r2SCAN+rVV10 run on BaMgP2 [Cm] finished: ρ = 3.71 g/cm3
r²SCAN run on orthorhombic ErO3V finished: ρ = 8.05 g/cm3, formation energy with respect to competing phases = -35 meV per atom
r²SCAN run on Ga2InLaO6 [Ibca, #73] finished: ρ = 6.40 g/cm3, formation energy with respect to competing phases = 46 meV per atom, cohesive energy of the solid = 5.34 eV/atom
PBEsol run on CdCoFe [P3m1, #156] finished: ρ = 9.321 g/cm3, average nearest-neighbour interatomic distance = 2.541 Å, cell parameter a = 4.215 Å, unit cell dimension c = 5.262 Å, average distance from the Cd site to its 14 nearest neighbors = 2.777 Å